| formula | symmetry | theory | dip position in the reflection spectrum [nm] | dip reflectance [%] |
|---|---|---|---|---|
| TlRhPaS3 | Cmcm | r2SCAN meta-GGA | 480 | 29 |